When EuPd2As2 (space group I4/mmm, tetragonal) is calculated with r²SCAN, the nearest neighbours (As–As) is 2.49 Å, the nearest neighbours (Pd–As) is 2.54 Å and the nearest neighbours (Eu–As) is 3.30 Å.
When Sc8P3Te3S (space group R-3m) is calculated with r²SCAN, the nearest neighbours (Sc–P) is 2.58 Å, the nearest neighbours (Sc–S) is 2.64 Å and the nearest neighbours (Sc–Te) is 2.94 Å.
When SrIr2Zn3 (space group Cmcm, orthorhombic) is calculated with r²SCAN, the nearest neighbours (Ir–Zn) is 2.51 Å and the nearest neighbours (Sr–Zn) is 3.06 Å.
When Sc2Pd3Zn2 (space group C2/m, monoclinic) is calculated with r²SCAN, the nearest neighbours (Pd–Zn) is 2.54 Å and the nearest neighbours (Sc–Pd) is 2.71 Å.